Computed values

With r²SCAN, we obtain for BaCuSn2 (#63) a volume of the unit cell (Z = 4) of 435.4 Å³.

With r²SCAN, we obtain for LaRhGe (#62) a volume of the unit cell (12 atoms) of 248.4 Å³.